First-principles data

formula  symmetry  method  unit cell volume [Å³]  number of atoms in the cell
HfZrV2O8  Pm  PET-OMat-S (machine-learned potential)  224.4  12
Ti3Nb3C2  Pmm2  PET-MAD-S 1.6 (machine-learned potential)  117.8  8